Computed values

Crystal	Space group	Functional	Result	measured
Mn6O12PdSr	Immm	r²SCAN	density ρ 5.54 g/cm³; ΔE vs. competing phases 138 meV/atom; cohesive energy Ec 4.93 eV per atom; electronic density of states at the Fermi level N(EF) 0.13 per eV per atom	-
Al5Fe2Ti	I4/mmm	r²SCAN	density ρ 4.33 g/cm³; cohesive energy Ec 4.32 eV per atom; electronic density of states at the Fermi level N(EF) 0.471 per eV per atom	-
VS3	Ama2	r²SCAN	density ρ 2.37 g/cm³; cohesive energy Ec 4.08 eV per atom	-
CoMoP	Pnma	r²SCAN	density ρ 8.61 g/cm³; ΔE vs. competing phases -84 meV/atom; cohesive energy Ec 5.14 eV per atom; electronic density of states at the Fermi level N(EF) 0.36 per eV per atom	-
Ga4GeS4	Pa-3	r2SCAN+rVV10	density ρ 4.25 g/cm³; ΔE vs. competing phases 1 meV/atom; cohesive energy Ec 3.85 eV per atom	-
InNi2Tb	Fm-3m	r²SCAN	density ρ 9.63 g/cm³; ΔE vs. competing phases 114 meV/atom; electronic density of states at the Fermi level N(EF) 0.64 per eV per atom	-
Cl4CsLi2Tl	P4/mcc	r2SCAN+rVV10	density ρ 4.01 g/cm³; cohesive energy Ec 3.34 eV per atom	-
AsBe3Co4	Im-3m	r²SCAN	density ρ 7.53 g/cm³; cohesive energy Ec 4.34 eV per atom; electronic density of states at the Fermi level N(EF) 0.21 per eV per atom	-
BNZn	P-3m1	r²SCAN	density ρ 4.40 g/cm³; ΔE vs. competing phases 23 meV/atom; cohesive energy Ec 5.05 eV per atom; electronic density of states at the Fermi level N(EF) 0.06 per eV per atom	-
ZnIn2S4	P63mc	r2SCAN+rVV10	density ρ 4.42 g/cm³; ΔE vs. competing phases 79 meV/atom; cohesive energy Ec 3.51 eV per atom	ZnIn2S4 ((III)a layered polytype, R3m): density = 4.38 g/cm³
RbP3O8	P1	r²SCAN	density ρ 2.26 g/cm³; ΔE vs. competing phases 13 meV/atom; cohesive energy Ec 5.04 eV per atom	-
Ge7Sb2Se10	R-3m	r2SCAN+rVV10	density ρ 5.52 g/cm³; ΔE vs. competing phases 30 meV/atom; cohesive energy Ec 3.44 eV per atom	-
Ac3BiTe6	R-3c	r2SCAN+D4	density ρ 7.58 g/cm³; ΔE vs. competing phases 87 meV/atom	-
high-temperature hexagonal Al2BaO4	-	r²SCAN	density ρ 4.06 g/cm³	Al2BaO4 (P63): density = 3.99 g/cm³
NaO6OsSr2	P21/c	r²SCAN	density ρ 6.01 g/cm³; ΔE vs. competing phases -41 meV/atom; cohesive energy Ec 5.15 eV per atom	-
monoclinic ClKO3	-	vdW-DF-cx	density ρ 2.32 g/cm³; ΔE vs. competing phases 68 meV/atom	density = 2320 kg/m³ (298 K)